compound & space group & case & functional & remark & result \\
\hline
Ru$_5$MnV$_4$ & P4/mmm, No. 123 & - & r2SCAN & - & real relative permittivity (n² − k²) at 633 nm 13; imaginary permittivity ε″ at 633 nm 40 \\
3C-SiC & - & Be dopant on a Si site (Be$_{Si}$), in the growth limit that most favours this defect & r2SCAN with HSE06 band edges & further charges may be stable & formation energy with the Fermi level at midgap 3.41 eV \\
Ca$_2$SrO$_3$ & P-3m1, No. 164 & temp. 600 K & r2SCAN & - & median mean free path of heat-carrying phonons 13 nm; median phonon group velocity (heat-carrying modes) 3.7 km/s; median lifetime of heat-carrying phonons 3.3 ps \\
CdCe$_2$Rb$_3$S$_6$ & C2/m, No. 12 & - & r2SCAN+rVV10 & - & net magnetization 0.0 μ_B/atom \\